[optB86b-vdW] Pd3Se2 (Cmcm), substitutional Br on the Se site (8-fold site), 1-in-12 replacement: average DOS within approximately ±0.4 eV of the Fermi level = 0.602 states/eV per atom
[DFT (r2SCAN)] InSb-IV (Cmcm), ε_[100] = +1.2%, uniaxial: lowest zone-center optical phonon frequency (negative if imaginary) = 16.85 cm⁻¹
[DFT (r2SCAN)] Ag2Sb3S6 (C2/m): DOS(E_F) = 0.43 per eV per atom
[DFT (r2SCAN)] CuY2B4O10 (P2_1/c): local magnetic moment on Cu = 0.68 μ_B
[DFT (r2SCAN)] Y3LiSi2O8F2 (C2/c) (remark: without LO-TO splitting): highest optical phonon frequency at Γ = 989 cm⁻¹
[r²SCAN+rVV10] Bi2Ca2Se5 (P-3m1), calculated at 300 K: phonon thermal conductivity (κ_ph) = 2.4 W/(m·K), κ_L (isotopically pure) = 2.4 W/(m·K), lattice thermal conductivity κ_L for 100 nm grains = 1.7 W/(m·K), lattice thermal diffusivity = 1.7 mm²/s, heat capacity at constant volume (C_v) = 1.44 MJ/(m³ K), heat-capacity-weighted phonon–phonon linewidth in per cent of frequency = 1.9
[DFT (LDA)] MnCoIn (I4mm): average DOS within approximately ±0.2 eV of the Fermi level = 1.065 states/eV per atom, mean carrier speed at the Fermi energy = 2.103 10⁵ m/s, spin polarisation near the Fermi level = -35.91 %, maximum site-projected spin moment = 2.732 μ_B, MAE (positive for easy axis) = 0.130 meV atom⁻¹, MCA energy density (+ easy axis, − easy plane) = 1.528 MJ/m³
[DFT (r2SCAN)] Ti5AuGa4 (P4/mmm) (remark: metallic, and in good metals electrons carry most of the heat): bulk modulus divided by modulus of rigidity = 1.74, v_l = 5.51 km s⁻¹, transverse sound velocity = 3.14 km s⁻¹, average sound velocity = 3.49 km s⁻¹, Debye temperature T_D = 415 K, κ_min = 1.0 W/(m·K)